DFT results

| formula | space group | theory | volume [Å^3/atom] |
|---|---|---|---|
| BaPd8Bi24 | Pm-3, No. 200 | r2SCAN+rVV10 | 29.2 |